{"formula": "FrGd2CuS4", "sg": "Cmcm", "xc": "r2SCAN+rVV10 shifted to the HSE06 gap", "refractive index na at 589 nm": 2.62, "b-axis refractive index at 589 nm": 2.50, "index of refraction along c at a wavelength of 589 nm": 2.71}
{"formula": "BaFe2Si2O7", "sg": "P21/c", "xc": "r2SCAN+U shifted to the HSE06 gap", "refractive index at 589 nm in a direction 40° from the a axis": 1.77, "b-axis refractive index at 589 nm": 1.79, "principal refractive index at 589 nm (axis inclined 11° to c)": 1.79, "measured": "refractive index 1.74 (andremeyerite, single crystal, at 589 nm, middle principal value, natural crystal, minor Mn and Mg)"}
{"formula": "Rb₇NaZn₂O₆", "sg": "P1̄, no. 2", "xc": "r2SCAN shifted to the HSE06 gap", "index of refraction at 22° to the b-axis for a wavelength of 589 nm": 1.74, "principal refractive index at 589 nm (axis inclined 22° to c)": 1.81, "refractive index at 589 nm in a direction 36° from the a axis": 1.82}
{"formula": "C₄H₅N₃O₅", "sg": "Cmc2₁, no. 36", "xc": "r2SCAN+rVV10 shifted to the HSE06 gap", "refractive index na at 589 nm": 1.45, "b-axis refractive index at 589 nm": 2.04, "index of refraction along c at a wavelength of 589 nm": 1.78}
{"formula": "Tb₃AcS₆", "sg": "P2₁/m, no. 11", "xc": "r2SCAN+rVV10 shifted to the HSE06 gap", "refractive index na at 589 nm": 2.59, "refractive index along c* at a wavelength of 589 nm": 2.62, "b-axis refractive index at 589 nm": 2.62}
{"formula": "Ba3MgSb2O9", "sg": "P-3m1", "xc": "r2SCAN shifted to the HSE06 gap", "n(E ⊥ c) at 589 nm": 2.03, "index of refraction along c at a wavelength of 589 nm": 2.05}
{"formula": "Ba2Zr7O16", "sg": "R-3", "xc": "r2SCAN shifted to the HSE06 gap", "n(E ⊥ c) at 589 nm": 2.08, "index of refraction along c at a wavelength of 589 nm": 2.14}
{"formula": "Pb₂ZnF₆", "sg": "P4₂/ncm, no. 138", "xc": "r2SCAN shifted to the HSE06 gap+SOC", "n(E ⊥ c) at 589 nm": 1.80, "index of refraction along c at a wavelength of 589 nm": 1.78}
{"formula": "Ni3(P2O7)2", "sg": "P1", "xc": "r2SCAN+U shifted to the HSE06 gap", "index of refraction at 40° to the b-axis for a wavelength of 589 nm": 1.00, "principal refractive index at 589 nm (axis inclined 53° to c)": 1.65, "principal refractive index at 589 nm (axis inclined 39° to c)": 2.13}
{"formula": "SrInGaF₆", "sg": "P312, no. 149", "xc": "r2SCAN shifted to the HSE06 gap", "n(E ⊥ c) at 589 nm": 1.61, "index of refraction along c at a wavelength of 589 nm": 1.59}
{"formula": "C3H9Cl4SSb", "sg": "C2/c", "xc": "r2SCAN+rVV10 shifted to the HSE06 gap", "principal refractive index at 589 nm (axis inclined 25° to c)": 1.89, "b-axis refractive index at 589 nm": 1.95, "refractive index at 589 nm in a direction 26° from the a axis": 2.02}
{"formula": "TlFe₂S₃", "sg": "P2₁/m, no. 11", "xc": "r2SCAN shifted to the HSE06 gap", "refractive index at 589 nm in a direction 34° from the a axis": 2.71, "principal refractive index at 589 nm (axis inclined 47° to c)": 3.23, "b-axis refractive index at 589 nm": 3.28}
{"formula": "RuAsTe", "sg": "P2₁, no. 4", "xc": "r2SCAN shifted to the HSE06 gap", "b-axis refractive index at 589 nm": 4.92, "refractive index at 589 nm in a direction 49° from the a axis": 4.95, "principal refractive index at 589 nm (axis inclined 26° to c)": 5.18}
{"formula": "AgScV₂O₇", "sg": "C2, no. 5", "xc": "r2SCAN shifted to the HSE06 gap", "refractive index at 589 nm in a direction 20° from the a axis": 2.11, "b-axis refractive index at 589 nm": 2.20, "principal refractive index at 589 nm (axis inclined 34° to c)": 2.31}
{"formula": "Sr₃Cu₂RhO₉", "sg": "P3̄m1, no. 164", "xc": "r2SCAN shifted to the HSE06 gap", "n(E ⊥ c) at 589 nm": 3.34, "index of refraction along c at a wavelength of 589 nm": 3.72}
{"formula": "Zr2Ru3Sb2", "sg": "R3m", "xc": "r2SCAN shifted to the HSE06 gap", "n(E ⊥ c) at 589 nm": 5.52, "index of refraction along c at a wavelength of 589 nm": 5.50}
{"formula": "EuGeSbO₆", "sg": "P312, no. 149", "xc": "r2SCAN shifted to the HSE06 gap", "n(E ⊥ c) at 589 nm": 1.92, "index of refraction along c at a wavelength of 589 nm": 1.93}
{"formula": "C₁₀H₁₄", "sg": "P2₁/c, no. 14", "xc": "r2SCAN+rVV10 shifted to the HSE06 gap", "refractive index at 589 nm in a direction 46° from the a axis": 1.57, "b-axis refractive index at 589 nm": 1.80, "principal refractive index at 589 nm (axis inclined 10° to c)": 1.98}
{"formula": "Cs₅AuBi₂", "sg": "R3̄m, no. 166", "xc": "r2SCAN shifted to the HSE06 gap+SOC", "n(E ⊥ c) at 589 nm": 3.06, "index of refraction along c at a wavelength of 589 nm": 3.99}
{"formula": "Pb₂TeI₂", "sg": "P3̄m1, no. 164", "xc": "r2SCAN shifted to the HSE06 gap+SOC", "n(E ⊥ c) at 589 nm": 4.79, "index of refraction along c at a wavelength of 589 nm": 4.39}
{"formula": "RbLu(SeO₄)₂", "sg": "P3̄, no. 147", "xc": "r2SCAN shifted to the HSE06 gap", "n(E ⊥ c) at 589 nm": 1.64, "index of refraction along c at a wavelength of 589 nm": 1.67}
{"formula": "Cs2Ca2BiAs", "sg": "P4mm", "xc": "r2SCAN+rVV10 shifted to the HSE06 gap", "n(E ⊥ c) at 589 nm": 3.08, "index of refraction along c at a wavelength of 589 nm": 3.10}
{"formula": "Na₂PdSe₂", "sg": "Cmc2₁, no. 36", "xc": "r2SCAN shifted to the HSE06 gap", "refractive index na at 589 nm": 4.06, "b-axis refractive index at 589 nm": 2.85, "index of refraction along c at a wavelength of 589 nm": 3.22}
{"formula": "Tl₃MoBr₂Cl₆", "sg": "P1̄, no. 2", "xc": "r2SCAN+U+rVV10 shifted to the HSE06 gap", "index of refraction at 32° to the b-axis for a wavelength of 589 nm": 2.27, "refractive index at 589 nm in a direction 29° from the a axis": 2.31, "principal refractive index at 589 nm (axis inclined 25° to c)": 2.58}